Calculated properties

tetragonal GdVO$_4$(100)/monoclinic V$_2$O$_5$(001) interface by r2SCAN+rVV10 => work of separation 0.460 J/m2, minimum distance across the interface d$_{min}$ 2.54 angstrom, interface dipole 0.456 eV
tetragonal SrS$_2$(112)/rhombohedral NiCl$_2$(0001) interface by r2SCAN+rVV10 => work of separation 0.34 J/m2, minimum distance across the interface d$_{min}$ 3.17 angstrom, interface dipole -1.04 eV